At the r2SCAN meta-GGA level, Sr7Sn(BO3)6 in R-3 shows a Fröhlich coupling constant α for electrons of 3.56, an electron-polaron binding energy Eb of 180 meV, a m*_pol (electron) of 1.4 m_0 and an average ħω_LO of 48 meV.

At the r2SCAN meta-GGA level, SrP3 in C2/m, monoclinic shows a Fröhlich coupling constant α for electrons of 0.647, an electron-polaron binding energy Eb of 14 meV, a m*_pol (electron) of 0.46 m_0 and an average ħω_LO of 21 meV.

At the r2SCAN+rVV10 and r2SCAN level, Ba2MgZrS5 in Cmc2_1, orthorhombic shows a Fröhlich coupling constant α for electrons of 2.61, an electron-polaron binding energy Eb of 79 meV, a m*_pol (electron) of 1.3 m_0, a Frohlich coupling strength for holes of 3.17 and a hole-polaron binding energy Eb of 96 meV.